Computed values

We ran r²SCAN on Sr2Pd6ZnSi (space group C2/m) and found that its cell volume per atom is 20.3 Å^3/atom.
When HfCuIn (space group Cmcm) is calculated with r²SCAN, the cell volume per atom is 17.9 Å^3/atom.
We ran MACE-MPA-0 (machine-learned potential) on K2BaIrO5 (space group Immm) (+1% biaxial strain in the (001) plane) and found that its cell volume per atom is 17.0 Å^3/atom.
We ran HSE06 on Ba3AsP2 (space group P-62m) and found that its cell volume per atom is 34.3 Å^3/atom.
We ran r²SCAN on MnPt5 (space group Cmmm) (-2% biaxial strain in the (010) plane) and found that its cell volume per atom is 14.9 Å^3/atom.
When Zr4TaAl3 (space group I4/mcm) is calculated with r²SCAN, the cell volume per atom is 19.9 Å^3/atom.
When Sc2TiPt3 (space group P4/mmm) is calculated with r²SCAN+rVV10, the cell volume per atom is 17.0 Å^3/atom.
We ran r²SCAN+U on LiCoPdF6 (space group P42nm) and found that its cell volume per atom is 11.4 Å^3/atom.